Simulation summary

| Formula | Symmetry | Case | Functional | Remark | Mean electronic relative permittivity | Long-wavelength refractive index (mean over directions) |
|---|---|---|---|---|---|---|
| Sc$_2$InAlN$_4$ | P2/m | ε$_{biax}$ = -1.5% in the (001) plane | DFT (LDA) | doubtful | 8.401 | 2.898 |